At the r2SCAN+rVV10 level, Cr1 Cu2 Se4 in I-42m shows a compression modulus of 32 GPa.
At the r²SCAN level, Cu1 Hf1 Sn1 in P6_3mc shows a vib. free energy (50 K) of 24 meV atom⁻¹, a vib. free energy (100 K) of 19 meV atom⁻¹, a vib. free energy (200 K) of -5 meV atom⁻¹, a vib. free energy (298 K) of -40 meV atom⁻¹, a vib. free energy (600 K) of -191 meV atom⁻¹ and a vib. free energy (1000 K) of -450 meV atom⁻¹.
According to r²SCAN, B1 Ca1 Rh2 Zn2 in P4/mmm has a Ca 3d PDOS at EF (states/eV/Ca atom) of 0.48, a Rh 4d PDOS at EF (states/eV/Rh atom) of 0.26, a Zn 3d PDOS at EF (states/eV/Zn atom) of 0.008 and a B 2p PDOS at EF (states/eV/B atom) of 0.28.
At the r2SCAN+SOC level, n-type conduction in Ag1 Cd1 Cu1 Se4 Si1 in I-4 (remark: The undoped crystal's own electrons and holes change the coefficient by 10 μV/K or more up to 10¹⁸ per cm³ at 900 K, and the second set's often at heavier doping and lower temperature too. Those values hang on the gap, and on giving electrons and holes the same relaxation time. r2SCAN usually makes a gap too narrow. HSE06 gives these bands a gap of 1.32 eV) shows a max. power factor/τ (T = 300 K) of 1.3 ×10¹⁰ W/(m K² s), a max. power factor/τ (T = 600 K) of 3.5 ×10¹⁰ W/(m K² s) and a max. power factor/τ (T = 900 K) of 6.7 ×10¹⁰ W/(m K² s).
According to r²SCAN, Gd2 O5 Zr1 in Cmcm has a computed bandgap of 4.3 eV.
At the HSE06 level, Cs1 Fe1 O6 Ti2 in C2/c shows a computed bandgap of 4.0 eV.
At the r²SCAN level, Ba3 O5 Si1 in P-43m shows a density of states effective mass for electrons of 0.44 mₑ, a NC (300 K) of 7.3e+18 per cm³, a CB1–CB2 separation of 0.63 eV, a hole eff. mass of 1.2 mₑ, a m*_DOS,h of 8.5 mₑ and a 300 K effective density of valence-band states NV of 6.2e+20 per cm³.
According to r2SCAN+U+rVV10, Co4Mn9O26 in P321 has a sliding energy barrier of 0.23 meV Å⁻² and a sliding energy barrier (higher value if there are two interlayer gaps) of 0.27 meV Å⁻².
According to r2SCAN+rVV10 shifted to the HSE06 gap, Al2 La6 Se14 Si1 in P3 has a RI (long-wavelength limit) of 2.68, an electronic dielectric constant of 7.17, a refractive index at a wavelength of 589 nm of 2.90, an optical anisotropy Δn in the long-wavelength limit of 0.044, a birefringence at a wavelength of 589 nm of 0.053 and a direct optical absorption onset E_onset at 1 μm⁻¹ of 2.80 eV.
At the r²SCAN level, Ir2 Ru1 (010) in Immm shows a surface energy per unit area of 3.2 J m⁻².
At the r2SCAN+rVV10 level, YPTeSe3 in P-1 shows an electron effective mass parallel to the layers of 0.80 mₑ, a density of states effective mass for electrons of 1.3 mₑ, a NC (300 K) of 3.9e+19 per cm³, a CB1–CB2 separation of 0.46 eV, a hole eff. mass of 0.58 mₑ and an in-plane hole mass of 0.44 mₑ.
According to r²SCAN, Ca1 Li1 N1 in Pnma has a mean atomic volume of 14 Å3/atom.
At the r²SCAN level, Ag1 Ru2 Sc3 in P4/mmm shows a plasma frequency ωp of 4.56 eV, a Fermi velocity vF (rms) of 5.50 ×10⁵ m/s, a resistivity–mean free path product (ρλ) of 14.0 ×10⁻¹⁶ Ω m², a minimum unscreened plasma frequency of 3.62 eV, a highest plasma frequency ωp in any direction of 6.01 eV and a ρλ product along the best axis of 8.95 ×10⁻¹⁶ Ω m².
According to r2SCAN with HSE06 band edges, arsenic-site oxygen in ordered Ga0.25Al0.75As in P-43m has an unpaired-spin count for q = +1 of 0.00, an unpaired-spin count for q = 0 of 1 and an unpaired-spin count for q = -1 of 0.00.
According to r2SCAN+rVV10, C7H14CdN2O11P2 in P-1 has an energy offset between the first and second valence bands of 0.08 eV.
According to PBEsol, C1 Cu1 Hf2 in P6_3/mmc has a mean atomic volume of 15 Å3/atom.
According to r2SCAN+rVV10, Cl7 Li3 Pu1 in Cm has a net spin moment of 0.4 Bohr magnetons per atom.
According to HSE06+SOC, holes in RbNaO in P4/nmm has a thermopower at 600 K for a doping level of 1e+18 cm⁻³ of 850 μV/K, a thermopower at 600 K for a doping level of 1e+19 cm⁻³ of 652 μV/K, a thermopower at 600 K for a doping level of 1e+20 cm⁻³ of 455 μV/K and a thermopower at 600 K for a doping level of 1e+21 cm⁻³ of 266 μV/K.
At the r²SCAN level, MnRh3Pt12 in P4/mmm shows a Fermi-level density of states g(EF) in the presence of SOC of 1.28 per eV per atom and a spin-orbit-corrected cohesive energy E_coh of 5.18 eV per atom.
At the PBEsol level, ZrRu3N4 in Cmmm (at 3 GPa) shows a mean atomic volume of 10 Å3/atom.
At the r²SCAN level, Ca1 Ge1 Ir1 O6 in P-31c (at 300 K) shows a cutoff frequency for 50% of the phonon heat transport of 74 1/cm and a cutoff frequency for 90% of the phonon heat transport of 144 1/cm.
According to r²SCAN, Bi13 H4 Ta3 in Pmma has a mean atomic volume of 26 Å3/atom.
At the HSE06 level, gold-site magnesium in Au1 Cu2 S4 Sb1 in I-42m (1 in 4) (remark: doubtful: it includes the strain energy of another functional's geometry) shows a ΔE_sub of -2.4 eV.
According to r2SCAN+U, FeO in C2/m has a Fe 3d orbital occupancy per atom of 6.2, an iron 3d band centre (filled states only, valence band top at zero) of -3.57 eV, an O 2p orbital occupancy per atom of 5.3 and an oxygen 2p band centre (filled states only, valence band top at zero) of -4.34 eV.